DFT results

Compound, Symmetry, Case, Functional, Result
(110)-oriented MgRh2Si surface, "Fm-3m, #225", slab thickness = 4.2 Å, PBEsol+DMFT, electronic heat capacity coefficient 4.204 mJ/(mol K²)
Sr10CuFe4O20, "I4/m, #87", -, r2SCAN+U, energy above the convex hull 4 meV atom⁻¹; total density of states (TDOS) at EF 0.07 per eV per atom; band value of the electronic specific heat coefficient 5.6 mJ/(mol K²); mass per unit volume 5.36 g/cm^3
HgC4N2H4Cl2, "Imma, #74", -, r2SCAN+rVV10, S_vib(50 K) 43 J/(mol K); S_vib(100 K) 99 J/(mol K); S_vib(200 K) 179 J/(mol K); S_vib(298 K) 237 J/(mol K); S_vib(600 K) 372 J/(mol K); S_vib(1000 K) 499 J/(mol K)
La13Al2, "P-1, #2", -, DFT (r2SCAN), energy above the convex hull 39 meV atom⁻¹; atomization energy per atom 3.98 eV/atom; total density of states (TDOS) at EF 1.11 per eV per atom; band value of the electronic specific heat coefficient 39.1 mJ/(mol K²); mass per unit volume 5.97 g/cm^3
Ti2GaAl6, "C2/m, #12", -, DFT (r2SCAN), energy above the convex hull 94 meV atom⁻¹; atomization energy per atom 4.05 eV/atom; total density of states (TDOS) at EF 0.34 per eV per atom; band value of the electronic specific heat coefficient 7.29 mJ/(mol K²); mass per unit volume 3.81 g/cm^3
wurtzite beryllium telluride (BeTe), -, -, "r2SCAN, quasi-harmonic to first order, at constant pressure, with the electrons' part, if any", Cp(300 K) from r2SCAN 42.0 J/(mol K)
Zr3MoC4, I4/mmm, -, PBEsol+DMFT, electronic heat capacity coefficient 7.000 mJ/(mol K²)
Cr5Al, P4/mmm, -, PBEsol+DMFT, electronic heat capacity coefficient 34.836 mJ/(mol K²)
NbNiGe2, P4/nmm, -, DFT (r2SCAN), energy above the convex hull 23 meV atom⁻¹; atomization energy per atom 5.08 eV/atom; total density of states (TDOS) at EF 0.38 per eV per atom; band value of the electronic specific heat coefficient 3.56 mJ/(mol K²); mass per unit volume 8.31 g/cm^3
KMnAs, "P4/nmm, #129", -, r2SCAN+rVV10, S_vib(50 K) 10.8 J/(mol K); S_vib(100 K) 37.8 J/(mol K); S_vib(200 K) 80.1 J/(mol K); S_vib(298 K) 108.0 J/(mol K); S_vib(600 K) 159.3 J/(mol K); S_vib(1000 K) 197.1 J/(mol K)
Co4Pd3, I4/mmm, -, PBEsol+DMFT, electronic heat capacity coefficient 203.84 mJ/(mol K²)
BaGe (barium monogermanide), "Cmcm, #63", -, DFT (r2SCAN), energy above the convex hull 0.0 meV atom⁻¹; atomization energy per atom 3.68 eV/atom; total density of states (TDOS) at EF 0.23 per eV per atom; band value of the electronic specific heat coefficient 1.06 mJ/(mol K²); mass per unit volume 5.27 g/cm^3
MnPa2S5, Pbam, -, DFT (r2SCAN), energy above the convex hull 55 meV atom⁻¹; atomization energy per atom 5.52 eV/atom; total density of states (TDOS) at EF 0.09 per eV per atom; band value of the electronic specific heat coefficient 1.68 mJ/(mol K²); mass per unit volume 6.92 g/cm^3; ΔHf (incl. SOC) -1.676 eV/atom
Sr2Mg17, "R-3m, #166", -, DFT (r2SCAN), energy above the convex hull 0.0 meV atom⁻¹; atomization energy per atom 1.77 eV/atom; total density of states (TDOS) at EF 0.46 per eV per atom; band value of the electronic specific heat coefficient 20.3 mJ/(mol K²); mass per unit volume 2.00 g/cm^3
Sr3CuFe2O8, "Pmm2, #25", -, r2SCAN+U, "CV,m at 50 K 49 J/(mol K); CV,m at 100 K 139 J/(mol K); CV,m at 200 K 246 J/(mol K); CV,m at 298 K 293 J/(mol K); CV,m at 600 K 333 J/(mol K); CV,m at 1000 K 343 J/(mol K)"
NaGaCr2O8, "C2/m, #12", -, DFT (r2SCAN), S_vib(50 K) 18 J/(mol K); S_vib(100 K) 64 J/(mol K); S_vib(200 K) 158 J/(mol K); S_vib(298 K) 238 J/(mol K); S_vib(600 K) 408 J/(mol K); S_vib(1000 K) 551 J/(mol K)